Computed values

We ran r²SCAN on LiLaSbAs (P4/nmm) and found that its conventional cell volume is 192.9 Å³, its number of formula units Z is 2 and its volume per atom is 24.11 Å³.
We ran GGA-PBEsol on In₂PdLa (Cmcm) and found that its conventional cell volume (Z = 4) is 368.2 Å³ and its volume per atom is 23.01 Å³.
When PdAuGa2 (P4/mmm) is calculated with WC, the volume of the conventional unit cell is 62.18 Å³ and the number of formula units Z is 1.
When TaTeS (P2/m) is calculated with vdW-DF3-opt2, the unit cell volume (6 atoms) is 136.7 Å³.
When HfZrSiN (R3m) is calculated with GGA-PBEsol, the unit cell volume (hexagonal axes, 12 atoms) is 179.8 Å³.
When CaGe₂ (I4/mmm) is calculated with MACE-MPA-0 (machine-learned potential), the conventional cell volume is 134.1 Å³ and the number of formula units Z is 2.
When spinel CdAl2O4 (Fd-3m) is calculated with PET-OMat-S (machine-learned potential), the conventional cell volume is 609.2 Å³ and the number of atoms in the cell is 56.
We ran GGA-PBEsol on MgAuIn (F-43m) and found that its unit cell volume is 265.4 Å³, its number of atoms in the cell is 12 and its volume per atom is 22.12 Å³.
We ran PET-OMat-S (machine-learned potential) on ScAgCdP2 (P3m1) and found that its conventional cell volume is 98.01 Å³ and its number of atoms in the cell is 5.
We ran r²SCAN on ordered Ga₀.₅Al₁.₅O₃ (R3̄) and found that its volume of the conventional unit cell (hexagonal axes, 60 atoms) is 526.8 Å³ and its volume per atom is 8.780 Å³.
We ran PET-MAD-S 1.6 (machine-learned potential) on AlFrPo₂ (C2/c) (remark: doubtful: it relaxed to a cell whose proportions differ from the given one's by over 8%) and found that its cell volume V (Z = 4) is 749.4 Å³ and its volume per atom is 46.84 Å³.
When Lu2SeS (P4/mmm) is calculated with PET-OMAD-S (machine-learned potential), the unit cell volume is 81.90 Å³ and the number of atoms in the cell is 4.